DFT results

- Sb2TeSe2 (R3m), tellurium antisite on the antimony site (Te_Sb), Wyckoff position 3a (0, 0, 0): r2SCAN+rVV10 with HSE06 band edges (0/+1) CTL above the VBM 0.64 eV, (0/+1) CTL below the CBM 0.00 eV
- ordered Cd0.5Zn0.5Se (P3m1), zinc monovacancy (V_Zn): DFT-HSE06 (remark: further charges may be stable) (0/+2) CTL above the VBM 0.25 eV, (0/+2) CTL below the CBM 1.51 eV, (−2/0) CTL above the VBM 0.61 eV, (−2/0) CTL below the CBM 1.15 eV
- Ca2AgBiS4 (Fmm2), Ca on Ag's site: DFT-HSE06 (0/+1) CTL above the VBM 1.31 eV, (0/+1) CTL below the CBM 0.00 eV
- TiHf2S6 (C2/m), fluorine at the sulfur position (F_S), Wyckoff site 4i, x = 0.37, y = 0, z = 0.98: DFT-HSE06 (remark: further charges may be stable) (0/+1) CTL above the VBM 0.85 eV, (0/+1) CTL below the CBM 0.46 eV
- calcite-type ScBO3 (R-3c), oxygen self-interstitial (O_i): r2SCAN with HSE06 band edges (0/+1) CTL above the VBM 1.12 eV, (0/+1) CTL below the CBM 5.18 eV, (−2/0) CTL above the VBM 2.54 eV, (−2/0) CTL below the CBM 3.76 eV
- SnCdF6 (R-3), tin antisite on the cadmium site (Sn_Cd): r2SCAN with HSE06 band edges (remark: further charges may be stable) (0/+2) CTL above the VBM 4.07 eV, (0/+2) CTL below the CBM 2.18 eV
- polar orthorhombic HfO2 (Pca2_1), fluorine at the oxygen position (F_O): PBE0 (−1/+1) CTL above the VBM 5.92 eV
- In2Cu2SeS3 (C2), magnesium at the copper position (Mg_Cu): DFT-HSE06 (0/+1) CTL above the VBM 1.08 eV, (0/+1) CTL below the CBM 0.01 eV
- Pr5Si2O17Se3F (P-1), interstitial hydrogen (H_i): DFT-HSE06 (remark: 4f levels left out) (−1/+1) CTL above the VBM 3.62 eV, (−1/+1) CTL below the CBM 1.96 eV
- beta-Ga2O3, complex formed by chlorine at the oxygen position and calcium at the gallium position (Cl_O–Ca_Ga): DFT-r2SCAN (+1/+2) CTL above the VBM -0.40 eV, (0/+1) CTL above the VBM -0.10 eV
- ZrCuSiAs-type ZnLaAsO, fluorine at the oxygen position (F_O): r2SCAN with HSE06 band edges (remark: further charges may be stable) (0/+1) CTL above the VBM 1.30 eV, (0/+1) CTL below the CBM 0.01 eV
- Pd3P2S8 (P-3m1), fluorine at the sulfur position (F_S), crystallographic site 2d, x/a = 1/3, y/b = 2/3, z/c = 0.6: r2SCAN+rVV10 with HSE06 band edges (−1/+1) CTL above the VBM 1.88 eV, (−1/+1) CTL below the CBM 0.72 eV
- Zn2As2O7 (C2/c), Eu on Zn's site, site 8f at 0.16 0.32 0.17: r2SCAN with HSE06 band edges (0/+1) CTL above the VBM 3.13 eV, (0/+1) CTL below the CBM 1.06 eV
- zinc-blende ZnTe, complex formed by a tellurium monovacancy and chlorine at the tellurium position (V_Te–Cl_Te): DFT-r2SCAN (remark: the host may rearrange around Cl_Te–v_Te(+1); the host may rearrange around Cl_Te–v_Te(-1)) (−1/+1) CTL above the VBM 1.07 eV
- amorphous Al2SiO5, Co on Al's site, mean over sites: DFT-HSE06 (remark: this method failed its lab check; a learned potential made the glass; HSE06 spreads holes too much in silica; often metastable) (−2/−1) CTL above the VBM 6.03 eV, (−2/−1) CTL below the CBM -0.29 eV
- CuY3SiS7 (P6_3), magnesium at the copper position (Mg_Cu): r2SCAN with HSE06 band edges (remark: further charges may be stable) (0/+1) CTL above the VBM 2.71 eV, (0/+1) CTL below the CBM 0.04 eV
- Cu2La2O2TeS (P4mm), oxygen monovacancy (V_O): DFT-HSE06 (remark: further charges may be stable) (+1/+2) CTL above the VBM 0.57 eV, (+1/+2) CTL below the CBM 1.73 eV, (0/+1) CTL above the VBM 1.54 eV, (0/+1) CTL below the CBM 0.77 eV
- AlHg2CuSe4 (I-4), lithium at the mercury position (Li_Hg), Wyckoff 2c, x = 0, y = 0.5, z = 0.25: DFT-HSE06 (−1/0) CTL above the VBM 0.02 eV, (−1/0) CTL below the CBM 0.85 eV
- VScO4 (Cmcm), magnesium at the scandium position (Mg_Sc): DFT-HSE06 (0/+1) CTL above the VBM 0.73 eV, (0/+1) CTL below the CBM 3.90 eV, (−1/0) CTL above the VBM 0.77 eV, (−1/0) CTL below the CBM 3.86 eV
- WSeS (P-6m2), holmium at the tungsten position (Ho_W), Wyckoff position 1a (0, 0, 0): DFT-HSE06 (remark: further charges may be stable; 4f levels left out) (−1/0) CTL above the VBM 0.09 eV, (−1/0) CTL below the CBM 1.09 eV
- ZnV2O6 (Pbcn), V on Zn's site: r2SCAN with HSE06 band edges (remark: further charges may be stable) (+2/+3) CTL above the VBM 1.96 eV, (+2/+3) CTL below the CBM 1.55 eV, (+1/+2) CTL above the VBM 2.23 eV, (+1/+2) CTL below the CBM 1.28 eV, (0/+1) CTL above the VBM 2.59 eV, (0/+1) CTL below the CBM 0.92 eV
- In2Sr2O5 (C2/m), strontium antisite on the indium site (Sr_In): DFT-HSE06 (remark: further charges may be stable) (−1/0) CTL above the VBM 0.87 eV, (−1/0) CTL below the CBM 2.16 eV
- double perovskite ScBa2SbO6, scandium monovacancy (V_Sc): DFT-HSE06 (remark: further charges may be stable) (+2/+3) CTL above the VBM 0.35 eV, (+2/+3) CTL below the CBM 4.99 eV, (+1/+2) CTL above the VBM 1.03 eV, (+1/+2) CTL below the CBM 4.31 eV, (0/+1) CTL above the VBM 1.08 eV, (0/+1) CTL below the CBM 4.26 eV
- InAg2BS4 (I-4), interstitial hydrogen (H_i): DFT-HSE06 (−1/+1) CTL above the VBM 1.44 eV, (−1/+1) CTL below the CBM 0.70 eV